{"formula": "Nd2Fe13SiBH2.8 (P42/mnm, 8j1 site, for Fe, 2 K)", "source": "experimental", "ordered moment [μB]": 3}
{"formula": "TbCrO3 (orthorhombic perovskite, for Cr)", "source": "experimental", "ordered moment [μB]": 2.9}